r²SCAN run on NiSb(s) finished: volume change on forming from the elements = -18.7 %, heat of formation = -49.2 kJ/mol, energy above competing phases = -17.4 kJ/mol
r²SCAN run on HfCu₂Zn₄ (space group I4/mmm, No. 139) finished: energy above hull = 82 meV/atom, cohesive energy = 2.98 eV/atom, states at Fermi level = 0.43 per eV per atom, unenhanced Sommerfeld coefficient = 7.14 mJ/(mol K²), density = 9.55 g/cm³, formation energy with spin-orbit coupling = -0.120 eV/atom
r²SCAN run on ordered Mg₀.₅Cd₀.₅S (space group R-3m, No. 166) finished: vibrational entropy (50 K) = 5.8 J/(mol K), vibrational entropy (100 K) = 20.0 J/(mol K), vibrational entropy (200 K) = 45.4 J/(mol K), vibrational entropy (298 K) = 63.4 J/(mol K), vibrational entropy (600 K) = 96.8 J/(mol K), vibrational entropy (1000 K) = 122.0 J/(mol K)
r2SCAN+rVV10 run on glassy Sn₀.₆₃Ga₀.₂₇W₀.₁Ox (remark: a learned potential made the glass) finished: vibrational entropy at 300 K = 2.33 k_B per atom, zero-point energy = 70.6 meV/atom